Computed values

When Hf6CN5 (P-3m1) is calculated with DFT-r2SCAN, the cell volume (12 atoms) is 139.8 Å³.
We ran DFT-PBEsol on RbCrS2O8 (P-3) and found that its cell volume is 166.3 Å³ and its number of formula units Z is 1.
We ran DFT-r2SCAN on YAl3O6 (Pmc21) and found that its cell volume is 188.0 Å³ and its number of formula units Z is 2.
When rock-salt ScAs (Fm-3m) is calculated with DFT-PBEsol, the cell volume is 159.0 Å³ and the number of atoms in the cell is 8.
We ran DFT-r2SCAN on CaGe2S2 (P-3m1) and found that its cell volume (Z = 1) is 121.8 Å³ and its volume per atom is 24.35 Å³.
We ran MACE-MPA-0 (machine-learned potential) on Ga7P2N4Sb (R3m) and found that its cell volume (hexagonal axes, Z = 3) is 699.6 Å³.
We ran PET-OMAD-S (machine-learned potential) on HgIn4As4S (R3m) and found that its cell volume (hexagonal axes) is 833.3 Å³ and its number of atoms in the cell is 30.
We ran DFT-HSE06 on Zr4Rh4Sb3As (P-43m) and found that its cell volume is 239.7 Å³ and its number of atoms in the cell is 12.
When Pt6Li6Zn2SnGe (Fmm2) is calculated with DFT-PBE, the cell volume is 957.8 Å³ and the number of formula units Z is 4.
We ran DFT-PBE on HfFeP (Pnma) and found that its cell volume is 163.4 Å³ and its number of atoms in the cell is 12.
We ran DFT-r2SCAN on PbY6O12 (P-1) and found that its cell volume (Z = 1) is 265.8 Å³ and its volume per atom is 13.99 Å³.
When 4Hb-TaSe2 is calculated with rev-vdW-DF2, the cell volume (Z = 4) is 260.3 Å³.
When Hg2STe (P3m1) is calculated with DFT-r2SCAN, the cell volume is 122.7 Å³, the number of formula units Z is 1 and the volume per atom is 30.68 Å³.
When Hf2MoIn (P4/mmm) is calculated with DFT-HSE06, the cell volume (4 atoms) is 80.24 Å³ and the volume per atom is 20.06 Å³.
We ran DFT-PBEsol on PdSi (P4/nmm) and found that its cell volume is 55.83 Å³ and its number of formula units Z is 2.
We ran DFT-PBEsol on SrHfO3 (R3m) and found that its cell volume (hexagonal axes) is 208.0 Å³ and its number of formula units Z is 3.